CuSnAs2 in I-42d | PBEsol | C<sub>33</sub> 85.49 GPa | C<sub>44</sub> 19.73 GPa | Hill-averaged Poisson ratio 0.410
PrAlO3 in R-3c | MS2 | C<sub>33</sub> 426 GPa | C<sub>44</sub> 128 GPa | C<sub>66</sub> 126 GPa
Sb1 Sc1 Sr1 in #129 | PBEsol | C<sub>33</sub> 64.18 GPa | C<sub>44</sub> 25.64 GPa | orientationally averaged unscreened plasma frequency 1.962 eV | Drude ħω_p (ab-plane component) 2.014 eV | Drude plasma frequency for light polarized along c 1.853 eV | directionally averaged resistivity–mean free path product 26.34 10⁻¹⁶ Ω m²
cubic strontium difluoride | optB88-vdW | C<sub>33</sub> 122 GPa | C<sub>44</sub> 31.0 GPa | C<sub>66</sub> 31.0 GPa; vs measured: C44 = 31.8 GPa (single crystal)
B1 C1 Rb1 in #194 | PBEsol | C<sub>33</sub> 244.7 GPa | C<sub>44</sub> 48.83 GPa | Hill-averaged Poisson ratio 0.187 | aggregate compressional wave velocity V<sub>P</sub> 7.228 km s⁻¹ | shear sound speed (polycrystalline) 4.485 km s⁻¹ | Debye temperature derived from elastic moduli 634.8 K
Cr6 S1 in #162 | GAM | C<sub>33</sub> 284.4 GPa | C<sub>44</sub> 94.33 GPa | Hill-averaged Poisson ratio 0.329 | aggregate compressional wave velocity V<sub>P</sub> 6.772 km s⁻¹ | shear sound speed (polycrystalline) 3.421 km s⁻¹ | Debye temperature derived from elastic moduli 497.0 K
Y2Pt3PdGa2 in P3m1 | HSE06 | C<sub>33</sub> 185.1 GPa | C<sub>44</sub> 44.24 GPa | Hill-averaged Poisson ratio 0.348 | aggregate compressional wave velocity V<sub>P</sub> 4.098 km s⁻¹ | shear sound speed (polycrystalline) 1.977 km s⁻¹ | Debye temperature derived from elastic moduli 249.4 K
Ni5 Ru4 in #139 | HSE06 | C<sub>33</sub> 413.9 GPa | C<sub>44</sub> 142.5 GPa | Hill-averaged Poisson ratio 0.315 | aggregate compressional wave velocity V<sub>P</sub> 6.172 km s⁻¹ | shear sound speed (polycrystalline) 3.211 km s⁻¹ | Debye temperature derived from elastic moduli 469.9 K
Ba4 Mg3 Zn1 in #123 | LDA | C<sub>33</sub> 30.33 GPa | C<sub>44</sub> 20.75 GPa | Hill-averaged Poisson ratio 0.241 | aggregate compressional wave velocity V<sub>P</sub> 3.101 km s⁻¹ | shear sound speed (polycrystalline) 1.812 km s⁻¹ | Debye temperature derived from elastic moduli 182.3 K
ScRh2Si2 in I4/mmm | vdW-DF2 | C<sub>33</sub> 240.8 GPa | C<sub>44</sub> 49.64 GPa | Hill-averaged Poisson ratio 0.303 | aggregate compressional wave velocity V<sub>P</sub> 5.958 km s⁻¹ | shear sound speed (polycrystalline) 3.169 km s⁻¹ | Debye temperature derived from elastic moduli 413.3 K
Ir4 Mg3 Ta1 in #123 | PBEsol | C<sub>33</sub> 272.2 GPa | C<sub>44</sub> 116.7 GPa | Hill-averaged Poisson ratio 0.275 | aggregate compressional wave velocity V<sub>P</sub> 4.779 km s⁻¹ | shear sound speed (polycrystalline) 2.663 km s⁻¹ | Debye temperature derived from elastic moduli 359.2 K
Li1 Lu2 Nb1 O6 in #146 | r2SCAN | C<sub>33</sub> 83.15 GPa | C<sub>44</sub> 55.15 GPa | Hill-averaged Poisson ratio 0.208 | aggregate compressional wave velocity V<sub>P</sub> 4.646 km s⁻¹ | shear sound speed (polycrystalline) 2.821 km s⁻¹ | Debye temperature derived from elastic moduli 398.5 K
spodumene (LiAlSi<sub>2</sub>O<sub>6</sub>) | RPBE | C<sub>33</sub> 243 GPa | C<sub>44</sub> 90.1 GPa | C<sub>66</sub> 54.6 GPa
cubic scandium sesquioxide | optB86b-vdW | C<sub>33</sub> 274 GPa | C<sub>44</sub> 87.5 GPa | C<sub>66</sub> 87.5 GPa
Ca1 Ni2 Zr2 in #139 | HSE06 | C<sub>33</sub> 93.37 GPa | C<sub>44</sub> 34.72 GPa | Hill-averaged Poisson ratio 0.311 | aggregate compressional wave velocity V<sub>P</sub> 4.970 km s⁻¹ | shear sound speed (polycrystalline) 2.601 km s⁻¹ | Debye temperature derived from elastic moduli 317.9 K
Cd2 Ra1 Sb2 in #164 | PBEsol | C<sub>33</sub> 66.34 GPa | C<sub>44</sub> 7.00 GPa | Hill-averaged Poisson ratio 0.343 | aggregate compressional wave velocity V<sub>P</sub> 2.903 km s⁻¹ | shear sound speed (polycrystalline) 1.419 km s⁻¹ | Debye temperature derived from elastic moduli 148.4 K